| compound | space group | theory | result |
|---|---|---|---|
| Sr-Au-Sn compound SrAu₃Sn₃ | Pmmn | DFT (r2SCAN) | imaginary dielectric function ε_2 (interband only) at 3 eV 12; imaginary dielectric function ε_2 (interband only) at 5 eV 4.6 |
| Sr₂AuGe (strontium gold germanide) | P2₁/m | DFT (r2SCAN) | imaginary dielectric function ε_2 (interband only) at 3 eV 8.2; imaginary dielectric function ε_2 (interband only) at 5 eV 4.7 |
| Sb₂Sc₄SeTe | P2/m | DFT (r2SCAN) | imaginary dielectric function ε_2 (interband only) at 3 eV 10; imaginary dielectric function ε_2 (interband only) at 5 eV 8.0 |
| La₂Pd₄AgP₃ (lanthanum palladium silver phosphide) | P4̄m2 | DFT (r2SCAN) | imaginary dielectric function ε_2 (interband only) at 0.5 eV 60; imaginary dielectric function ε_2 (interband only) at 0.75 eV 23; imaginary dielectric function ε_2 (interband only) at 1 eV 20; imaginary dielectric function ε_2 (interband only) at 1.25 eV 14; imaginary dielectric function ε_2 (interband only) at 1.5 eV 18; imaginary dielectric function ε_2 (interband only) at 2 eV 12 |
| La2Rh3PdGa4 | P-4m2 | DFT (r2SCAN) | imaginary dielectric function ε_2 (interband only) at 0.5 eV 83; imaginary dielectric function ε_2 (interband only) at 0.75 eV 64; imaginary dielectric function ε_2 (interband only) at 1 eV 43; imaginary dielectric function ε_2 (interband only) at 1.25 eV 24; imaginary dielectric function ε_2 (interband only) at 1.5 eV 20; imaginary dielectric function ε_2 (interband only) at 2 eV 17 |
| Rh3Sb | P63/mmc | DFT (r2SCAN) | imaginary dielectric function ε_2 (interband only) at 0.5 eV 72; imaginary dielectric function ε_2 (interband only) at 0.75 eV 44; imaginary dielectric function ε_2 (interband only) at 1 eV 28; imaginary dielectric function ε_2 (interband only) at 1.25 eV 39; imaginary dielectric function ε_2 (interband only) at 1.5 eV 39; imaginary dielectric function ε_2 (interband only) at 2 eV 39 |
| LaPdCuSb₂ (lanthanum palladium copper antimonide) | P4/nmm | DFT (r2SCAN) | imaginary dielectric function ε_2 (interband only) at 3 eV 12; imaginary dielectric function ε_2 (interband only) at 5 eV 7.8 |
| Zr-Ni-Ru-Zn compound ZrNiRuZn | Pmmm | DFT (r2SCAN) | imaginary dielectric function ε_2 (interband only) at 3 eV 20; imaginary dielectric function ε_2 (interband only) at 5 eV 9.0 |
| Zr-Cu-Zn compound Zr₂Cu₃Zn₄ | Fmmm | DFT (r2SCAN) | imaginary dielectric function ε_2 (interband only) at 0.5 eV 70; imaginary dielectric function ε_2 (interband only) at 0.75 eV 59; imaginary dielectric function ε_2 (interband only) at 1 eV 50; imaginary dielectric function ε_2 (interband only) at 1.25 eV 40; imaginary dielectric function ε_2 (interband only) at 1.5 eV 36; imaginary dielectric function ε_2 (interband only) at 2 eV 27 |
| TmAuGe | P63mc | DFT (r2SCAN) | imaginary dielectric function ε_2 (interband only) at 0.5 eV 13; imaginary dielectric function ε_2 (interband only) at 0.75 eV 16; imaginary dielectric function ε_2 (interband only) at 1 eV 12; imaginary dielectric function ε_2 (interband only) at 1.25 eV 12; imaginary dielectric function ε_2 (interband only) at 1.5 eV 15; imaginary dielectric function ε_2 (interband only) at 2 eV 26 |
| Ba₃Pd₄Sb₄ (barium palladium antimonide) | Pmmm | r2SCAN+rVV10 | imaginary dielectric function ε_2 (interband only) at 0.5 eV 19; imaginary dielectric function ε_2 (interband only) at 0.75 eV 16; imaginary dielectric function ε_2 (interband only) at 1 eV 13; imaginary dielectric function ε_2 (interband only) at 1.25 eV 9.0; imaginary dielectric function ε_2 (interband only) at 1.5 eV 11; imaginary dielectric function ε_2 (interband only) at 2 eV 8.8 |
| Ti-V-Mn compound TiVMn₂ | P4/mmm | DFT (r2SCAN) | imaginary dielectric function ε_2 (interband only) at 0.5 eV 50; imaginary dielectric function ε_2 (interband only) at 0.75 eV 40; imaginary dielectric function ε_2 (interband only) at 1 eV 34; imaginary dielectric function ε_2 (interband only) at 1.25 eV 26; imaginary dielectric function ε_2 (interband only) at 1.5 eV 22; imaginary dielectric function ε_2 (interband only) at 2 eV 17 |